Computed values

| Crystal | Symmetry | Method | Density of states within about 0.2 eV of the Fermi level [states/eV per atom] |
|---|---|---|---|
| Ir3Ge4 | R-3m | PBEsol | 0.366 |